| crystal | space group | method | result |
|---|---|---|---|
| L12 TmIn3 | - | MS2 | volume of the unit cell 93.44 Å³; number of atoms in the cell 4 |
| PbSiOSe2 | No. 19 | r2SCANh | volume of the unit cell 499.9 Å³; number of atoms in the cell 20 |
| Ga5N2Sb3 | No. 8 | PBEsol | volume of the unit cell (Z = 2) 405.2 Å³; volume per atom 20.26 Å³ |
| Li2GeMoN4 | No. 82 | r2SCAN | volume of the unit cell (Z = 2) 189.3 Å³ |
| Y6LuScO2 | No. 225 | PBEsol | volume of the unit cell 896.3 Å³; number of formula units Z 4 |
| RhPSe | No. 198 | PET-OMAD-S+D3(BJ) (machine-learned potential) | volume of the unit cell 186.9 Å³; number of atoms in the cell 12; volume per atom 15.57 Å³ |
| SrV2O5 | No. 59 | r2SCAN | volume of the unit cell 212.8 Å³; number of atoms in the cell 16 |
| B3NPAs | No. 156 | RPBE | volume of the unit cell (Z = 1) 65.31 Å³ |